Q: What does DFT (r2SCAN) give for PdSnTe [Pca21]?
A: The mean Pd Bader volume is 20.3 Å3, the mean Sn Bader volume is 22.3 Å3 and the mean Te Bader volume is 28.3 Å3.